First-principles data

La2Mg2Te5 [P-4m2] | r²SCAN+rVV10 | volume of the unit cell (72 atoms) 2494 Å³
Lu6Ge4O17 [P2/c, #13] | r2SCAN meta-GGA | cell volume 732.2 Å³ | number of atoms in the cell 54
Ti2AlSi [P4/mmm, #123] | HSE12 | unit-cell volume (Z = 1) 59.55 Å³ | volume per atom 14.89 Å³
Hf2NbVSi4 [Pmmm, #47] | GGA-PBE | volume of the conventional unit cell 128.3 Å³ | number of atoms in the cell 8
ZnCu2SiTe3S [Pc, #7] | r2SCAN meta-GGA | cell volume 386.9 Å³ | number of atoms in the cell 16
Ga5N3PAs [Imm2, #44] | PET-OMAD-S (machine-learned potential) | unit cell volume 295.9 Å³ | number of formula units Z 2 | volume per atom 14.80 Å³
TaSi2C3 [I-4m2] | MS-B86bl | volume of the unit cell 140.9 Å³ | number of atoms in the cell 12 | volume per atom 11.74 Å³
dhcp Pd | GFN1-xTB (tight binding) | unit cell volume 63.36 Å³ | number of atoms in the cell 4
CuNiP [F-43m, #216] | SOGGA | unit-cell volume 146.7 Å³ | number of formula units Z 4
K2Ti6O12S [C2/m] | r²SCAN+rVV10 | volume of the conventional unit cell (42 atoms) 572.0 Å³ | volume per atom 13.62 Å³
CdHgSe2 [R3m, #160] | GGA-PBE | unit cell volume (hexagonal axes) 364.7 Å³ | number of formula units Z 3
InGa4P2Sb3 [Imm2, #44] | GGA-PBEsol | volume of the unit cell 519.4 Å³ | number of formula units Z 2
scheelite-type PbWO4 [I41/a] | GGA-PBE | volume of the conventional unit cell 375.6 Å³ | number of formula units Z 4 | volume per atom 15.65 Å³
ordered Cd0.125Hg0.5Zn0.375S [P3m1, #156] | GGA-PBEsol | cell volume 366.0 Å³ | number of atoms in the cell 16 | volume per atom 22.88 Å³
SiSb2O7 [P63/m, #176] | MACE-MPA-0 (machine-learned potential) | volume of the unit cell (Z = 2) 300.9 Å³
Ni2RhAl4 [R-3m, #166] | HSE06 hybrid DFT | unit cell volume (hexagonal axes, 21 atoms) 281.8 Å³